Calculated properties

Q: What does HSE06 give for SbSe2 in Cmcm?
A: The calculated band gap with spin-orbit coupling is 0.00 eV.

Task: estimate the r²SCANh result for monoclinic Ca₈Ta₁₁PO₃₈ in P2.
Answer: calculated band gap with spin-orbit coupling 4.09 eV, density 6.34 g/cm³ and energy above competing phases 162 meV/atom